- tetragonal Rh-Pd-Pt compound Rh2PdPt (space group P4mm): DFT-r2SCAN bulk modulus B 250 GPa
- triclinic C11H19ClNNbOSi (space group P-1): r2SCAN+rVV10 bulk modulus B 10 GPa
- orthorhombic V-Cr compound V5Cr (space group Cmmm): DFT-r2SCAN bulk modulus B 165 GPa
- Ti2CSe (space group P63/mmc): DFT-r2SCAN bulk modulus B 172 GPa
- triclinic strontium iridium fluoride (SrIrF6) (space group P-1): DFT-r2SCAN bulk modulus B 52 GPa
- Zn3TeO6 (space group R-3): DFT-r2SCAN bulk modulus B 138 GPa
- cubic Sc-Ru-Ir compound Sc2RuIr (space group Fm-3m): MACE-MPA-0 (machine-learned potential) bulk modulus B 163 GPa
- half-Heusler LiBeN: DFT-r2SCAN bulk modulus B 165 GPa
- tetragonal vanadium molybdenum silicide (V5MoSi2) (space group P-4m2): DFT-r2SCAN bulk modulus B 218 GPa
- trigonal Ti9Sn2Si2C6 (space group P-3m1): DFT-r2SCAN bulk modulus B 163 GPa
- orthorhombic silver platinum oxide (AgPt3O6) (space group Cmmm): DFT-r2SCAN bulk modulus B 215 GPa
- tetragonal Y-Sc-In compound YScIn6 (space group P4/mmm): DFT-r2SCAN bulk modulus B 62 GPa
- orthorhombic Sr2AgAuPd2Si4 (space group C222): SevenNet-l3i5 (machine-learned potential) bulk modulus B 87 GPa
- triclinic C23H28NO3P (space group P1): r2SCAN+rVV10 bulk modulus B 12 GPa
- tetragonal calcium nickel chromium oxide (Ca10NiCr9O40) (space group I-4m2): r2SCAN+U bulk modulus B 79 GPa
- orthorhombic LaSe2S (space group Cmcm): r2SCAN+rVV10 bulk modulus B 54 GPa
- trigonal K2RuO2F (space group P-3m1): DFT-PBEsol bulk modulus B 94 GPa
- tetragonal ordered LaMg0.8Zn0.2 (space group P4/mmm): DFT-r2SCAN bulk modulus B 36 GPa
- orthorhombic barium scandium fluoride (BaScF5) (space group Immm): DFT-r2SCAN bulk modulus B 59 GPa
- tetragonal lutetium manganese carbide (LuMn4C4) (space group I4/m): DFT-r2SCAN bulk modulus B 160 GPa
- monoclinic gadolinium cobalt germanide (Gd3Co2Ge4) (space group C2/m): DFT-r2SCAN bulk modulus B 94 GPa
- monoclinic strontium indium tantalum oxide (Sr2InTaO6) (space group C2/m): DFT-r2SCAN bulk modulus B 162 GPa
- cubic Sc-Fe-Rh compound ScFe3Rh4 (space group Im-3m): DFT-r2SCAN bulk modulus B 193 GPa
- rhombohedral In7As5S3 (space group R3m): DFT-r2SCAN bulk modulus B 46 GPa
- tetragonal In2IF2 (space group I4/mmm): r2SCAN+rVV10 bulk modulus B 41 GPa
- triclinic C10H11NO4S (space group P-1): r2SCAN+rVV10 bulk modulus B 10 GPa
- Mo6Co5Si7 (space group C2/m): DFT-r2SCAN bulk modulus B 270 GPa
- cubic Sm-Au-Bi compound Sm3Au3Bi4 (space group I-43d): DFT-r2SCAN bulk modulus B 76 GPa
- rhombohedral magnesium platinum oxide (MgPtO3) (space group R3c): DFT-r2SCAN bulk modulus B 201 GPa
- hexagonal scandium niobium telluride (Sc6NbTe2) (space group P-62m): DFT-r2SCAN bulk modulus B 64 GPa
- tetragonal aluminum tin selenide (Al2SnSe) (space group I-42d): DFT (LDA) bulk modulus B 54 GPa
- hexagonal Ba-Mg-Ag compound BaMgAg (space group P-62m): DFT-r2SCAN bulk modulus B 27 GPa